Simulation summary

Task: estimate the r2SCAN result for Nb5B2As [I4/mcm].
Answer: EFG tensor eigenvalue Vzz for B 0.67 ×10²¹ V/m², boron electric field gradient (EFG) asymmetry parameter 0.27, unsigned quadrupole coupling constant (QCC) of B 0.658 MHz, max. NQR freq. (B) 0.333 MHz, EFG tensor eigenvalue Vzz for As 6.13 ×10²¹ V/m² and arsenic electric field gradient (EFG) asymmetry parameter 0.00

Task: estimate the r2SCAN result for Zr₂Rh₃In₂ [R3̄m, No. 166].
Answer: EFG tensor eigenvalue Vzz for Zr 10.9 ×10²¹ V/m², zirconium electric field gradient (EFG) asymmetry parameter 0.00, unsigned quadrupole coupling constant (QCC) of Zr 46.5 MHz, max. NQR freq. (Zr) 13.9 MHz, EFG tensor eigenvalue Vzz for In -9.28 ×10²¹ V/m² and indium electric field gradient (EFG) asymmetry parameter 0.00

Task: estimate the r2SCAN result for Mg₂AgAu₅ [I4/mmm, No. 139].
Answer: EFG tensor eigenvalue Vzz for Mg 0.23 ×10²¹ V/m², magnesium electric field gradient (EFG) asymmetry parameter 0.30, unsigned quadrupole coupling constant (QCC) of Mg 1.11 MHz, max. NQR freq. (Mg) 0.327 MHz, EFG tensor eigenvalue Vzz for Ag -3.98 ×10²¹ V/m² and silver electric field gradient (EFG) asymmetry parameter 0.00

Q: What does r2SCAN give for BiTaO4 [Cm]?
A: The EFG tensor eigenvalue Vzz for Bi is 37.5 ×10²¹ V/m², the bismuth electric field gradient (EFG) asymmetry parameter is 0.88, the unsigned quadrupole coupling constant (QCC) of Bi is 383 MHz, the max. NQR freq. (Bi) is 59.6 MHz, the EFG tensor eigenvalue Vzz for Ta is 14.6 ×10²¹ V/m² and the tantalum electric field gradient (EFG) asymmetry parameter is 0.30.

Q: What does r2SCAN+rVV10 give for C₂₆H₃₂N₄NiO₄P₂S₄ [P1̄, No. 2]?
A: The EFG tensor eigenvalue Vzz for Ni is -5.45 ×10²¹ V/m², the nickel electric field gradient (EFG) asymmetry parameter is 0.37, the unsigned quadrupole coupling constant (QCC) of Ni is 21.4 MHz, the max. NQR freq. (Ni) is 10.9 MHz, the EFG tensor eigenvalue Vzz for P is 4.95 ×10²¹ V/m² and the phosphorus electric field gradient (EFG) asymmetry parameter is 0.48.

Q: What does r2SCAN give for Sr2PdZn2P3 [P63/mmc]?
A: The EFG tensor eigenvalue Vzz for Sr is -2.40 ×10²¹ V/m², the strontium electric field gradient (EFG) asymmetry parameter is 0.00, the unsigned quadrupole coupling constant (QCC) of Sr is 17.7 MHz, the max. NQR freq. (Sr) is 2.95 MHz, the EFG tensor eigenvalue Vzz for Zn is 0.70 ×10²¹ V/m² and the zinc electric field gradient (EFG) asymmetry parameter is 0.00.

Task: estimate the r2SCAN result for TaPdAl₂ [P4/mmm, No. 123].
Answer: EFG tensor eigenvalue Vzz for Ta 16.2 ×10²¹ V/m², tantalum electric field gradient (EFG) asymmetry parameter 0.00, unsigned quadrupole coupling constant (QCC) of Ta 1244 MHz, max. NQR freq. (Ta) 267 MHz, EFG tensor eigenvalue Vzz for Pd 6.27 ×10²¹ V/m² and palladium electric field gradient (EFG) asymmetry parameter 0.00

Task: estimate the r2SCAN result for LiPaVO₅ [C2/c, No. 15].
Answer: EFG tensor eigenvalue Vzz for Li 0.20 ×10²¹ V/m², lithium electric field gradient (EFG) asymmetry parameter 0.89, unsigned quadrupole coupling constant (QCC) of Li 0.194 MHz, max. NQR freq. (Li) 0.109 MHz, EFG tensor eigenvalue Vzz for V 7.81 ×10²¹ V/m² and vanadium electric field gradient (EFG) asymmetry parameter 0.20

Task: estimate the r2SCAN result for Ti₂Ni₂Sn [P4₂/mnm, No. 136].
Answer: EFG tensor eigenvalue Vzz for Ni 2.53 ×10²¹ V/m², nickel electric field gradient (EFG) asymmetry parameter 0.91, unsigned quadrupole coupling constant (QCC) of Ni 9.91 MHz, max. NQR freq. (Ni) 5.59 MHz, EFG tensor eigenvalue Vzz for Sn 14.4 ×10²¹ V/m² and tin electric field gradient (EFG) asymmetry parameter 0.00

Q: What does r2SCAN give for La₂Pd₃Ga₄Ge [P4̄m2, No. 115]?
A: The EFG tensor eigenvalue Vzz for La is 5.85 ×10²¹ V/m², the lanthanum electric field gradient (EFG) asymmetry parameter is 0.96, the unsigned quadrupole coupling constant (QCC) of La is 29.1 MHz, the max. NQR freq. (La) is 5.63 MHz, the EFG tensor eigenvalue Vzz for Ge is -10.2 ×10²¹ V/m² and the germanium electric field gradient (EFG) asymmetry parameter is 0.00.

Task: estimate the r2SCAN+rVV10 result for In₅GaI₆ [C2/m, No. 12].
Answer: EFG tensor eigenvalue Vzz for Ga 0.71 ×10²¹ V/m², gallium electric field gradient (EFG) asymmetry parameter 0.01, unsigned quadrupole coupling constant (QCC) of Ga 2.96 MHz and max. NQR freq. (Ga) 1.48 MHz

Q: What does r2SCAN+rVV10 give for LiPbAuSe2 [P2/c]?
A: The EFG tensor eigenvalue Vzz for Se is 14.9 ×10²¹ V/m² and the selenium electric field gradient (EFG) asymmetry parameter is 0.64.